Simulation summary

Na<sub>2</sub>NbF<sub>7</sub> (space group C2/c) by DFT-r2SCAN → energy above the hull (EAH) 4 meV/atom, cohesive energy 4.77 eV/atom, volumetric mass density 3.47 g/cc
C<sub>14</sub>H<sub>18</sub>F<sub>4</sub>I<sub>2</sub>N<sub>2</sub>S<sub>2</sub> (space group P-1) by r2SCAN+rVV10 → energy above the hull (EAH) 273 meV/atom, cohesive energy 4.34 eV/atom, volumetric mass density 2.26 g/cc, spin-orbit-corrected formation energy per atom -0.243 eV/atom